Simulation summary

Within AM05, AgFe3 [Pm-3m, No. 221] (remark: doubtful: it includes the strain energy of another functional's geometry) is found to have an energy of mixing from Ag and Fe in the Fm-3m structure of 355.0 meV/atom. FeAg3 [Pm-3m] was studied in PBE (remark: not the ground state; doubtful: it includes the strain energy of another functional's geometry), where its energy of mixing from Ag and Fe in the Fm-3m structure equals 292.8 meV/atom.